Computed values

Formula	Space group	Method	Result
Rb3TlCr2Br9	P-3m1	r2SCAN+U+rVV10	E above hull 63 meV/atom; Fermi-level density of states 0.08 per eV per atom; unrenormalized Sommerfeld coefficient γ0 2.7 mJ/(mol K²); ρ_calc 4.33 g/cm3; heat of formation with spin-orbit effects included -1.336 eV per atom
Co3Si	Pmmn	DFT (r2SCAN)	E above hull 81 meV/atom; cohesive energy per atom 4.87 eV per atom; Fermi-level density of states 1.11 per eV per atom; unrenormalized Sommerfeld coefficient γ0 10.44 mJ/(mol K²); ρ_calc 8.05 g/cm3